Calculations on AgInTeSe (Cc, monoclinic) with r²SCAN+rVV10 yield an energy above the convex hull of 7 meV per atom, a cohesion energy of 3.16 eV atom⁻¹, a theoretical density of 5.86 g cm⁻³ and a formation energy with SOC of -0.401 eV atom⁻¹.